First-principles data

Formula, Space group, Method, Result
In2Tl3NaBr6, "C2/m, no. 12", r²SCAN+rVV10, Bader volume averaged over Na sites 10.0 Å^3; Bader volume averaged over Tl sites 32.7 Å^3; Bader volume averaged over In sites 30.9 Å^3; Bader volume averaged over Br sites 39.0 Å^3
CuNa2P2O7, "P21/c, no. 14", r²SCAN+U, Bader volume averaged over Na sites 8.6 Å^3; Bader volume averaged over Cu sites 11.2 Å^3; Bader volume averaged over P sites 2.9 Å^3; Bader volume averaged over O sites 16.6 Å^3
Cu5RhMg6, "Cmmm, no. 65", r²SCAN, Bader volume averaged over Mg sites 5.7 Å^3; Bader volume averaged over Rh sites 29.2 Å^3; Bader volume averaged over Cu sites 23.5 Å^3
TiTl2Ge3O9, "P63/m, no. 176", r²SCAN, Bader volume averaged over Tl sites 28.2 Å^3; Bader volume averaged over Ti sites 6.8 Å^3; Bader volume averaged over Ge sites 7.7 Å^3; Bader volume averaged over O sites 14.8 Å^3
Ir3Co3Cr2, "Amm2, no. 38", r²SCAN, Bader volume averaged over Cr sites 9.5 Å^3; Bader volume averaged over Co sites 11.2 Å^3; Bader volume averaged over Ir sites 16.6 Å^3
Cs6Ni5F16, Cmce, r²SCAN+U, Bader volume averaged over Cs sites 33.9 Å^3; Bader volume averaged over Ni sites 8.8 Å^3; Bader volume averaged over F sites 14.6 Å^3
ScMnY2S6, "P21/c, no. 14", r²SCAN, Bader volume averaged over Y sites 14.4 Å^3; Bader volume averaged over Mn sites 10.0 Å^3; Bader volume averaged over Sc sites 9.9 Å^3; Bader volume averaged over S sites 25.8 Å^3
InPd5, "C2/m, no. 12", r²SCAN, Bader volume averaged over Pd sites 15.9 Å^3; Bader volume averaged over In sites 14.3 Å^3